Simulation summary

Y3Si in #62
functional: a learned potential, quasi-harmonic to first order, on a structure that the potential relaxed and DFT didn't
αc (300 K, MLIP): 10.2 ppm/°C

Li5Zr2 in R-3m
functional: DFT-r2SCAN
lowest zone-center optical phonon frequency (negative if imaginary): 87.81 cm^-1

TaAuBr8 in #2
functional: r2SCAN+D4
net magnetic moment μ: 0.00 μ_B/atom

ordered Ge0.125Si0.875C in #156, gallium incorporated on the silicon sublattice (site 6 of 7), 4.76% Ga
functional: DFT-PBE
remark: doubtful
M_tot per cell: 0.364 μB
largest atomic spin magnetic moment: 0.023 μB

Fe3Li3Te2O12 in #1
functional: DFT-r2SCAN
stabilization energy of the lowest collinear or noncollinear state relative to the ferromagnet: 122 meV per magnetic atom

Ru4Ti3Sc in #229
functional: DFT-PBEsol
V/N: 14.5 Å^3/atom

4H-SiC crystal grown at 1200 °C (anion share 1) with B incorporated at 10^15.4 cm⁻³
functional: r2SCAN
log10 hole carrier concentration (cm-3): 15.37
solid solubility as log10(atoms/cm³): 17.97
dopant chemical potential relative to saturation: -1.02 eV

lithium calcium silicate in #26
functional: DFT-r2SCAN
maximum thickness-extensional electromechanical coupling k_t²: 3.5 %
maximum longitudinal piezoelectric strain coefficient: 8.1 pC/N
piezoelectric coefficient e33 along the direction of its maximum: 0.66 C/m2
largest thin-film transverse piezoelectric coefficient e31,f: 1.32 C/m2
largest g33 over all crystal orientations: 72.0 mV m/N
largest ratio of the squared effective piezoelectric coefficient e31,f to the absolute permittivity: 16.1 GPa